Computed values

As1 Cl3 Sr3 (Pm-3m, no. 221) was studied in HSE06, where its calculated energy gap equals 2.42 eV.
Ag2 La1 Mg1 (R-3m, no. 166) was studied in r2SCAN, where its ΔEf equals -0.27 eV atom⁻¹.
Within r2SCAN, Ag2 Ga1 Zn1 (P4/mmm, no. 123) is found to have a ΔEf of 0.04 eV atom⁻¹.
Within r2SCAN, Ca8 N4 Pt1 (F-43m, no. 216) (remark: signs depend on the cell's orientation) is found to have a piezoelectric stress constant (e14) of -0.34 C/m².
Within rev-vdW-DF2, Se10 Ta3 V1 (Pm, no. 6) is found to have an average volume per atom of 31.3 A^3/atom.
Bi1 O6 Pd1 Pt1 (P-31c, no. 163) was studied in r2SCAN, where its Bi 6s projected DOS at the Fermi level (states/eV per Bi atom) equals 0.20, its Bi 6p projected DOS at the Fermi level (states/eV per Bi atom) equals 0.024, its Pd 4d projected DOS at the Fermi level (states/eV per Pd atom) equals 0.17, its Pt 5d projected DOS at the Fermi level (states/eV per Pt atom) equals 0.33 and its O 2p projected DOS at the Fermi level (states/eV per O atom) equals 0.21.
C1 K1 Np1 O5 (P63/mmc, no. 194) was studied in r²SCAN+U, where its E above hull equals 0.0 meV atom⁻¹ and its density equals 5.38 g/cm³.
Within PET-OMat-S (machine-learned potential), Mg1 Pt2 Sc2 (Immm, no. 71) is found to have a G_Hill of 34.32 GPa, a VRH-averaged elastic modulus E of 93.22 GPa, a VRH Poisson's ratio of 0.358, an isotropic aggregate VP of 4.208 km/s, a transverse acoustic velocity vT in polycrystalline form of 1.979 km/s and a Debye temperature from elastic constants of 248.0 K.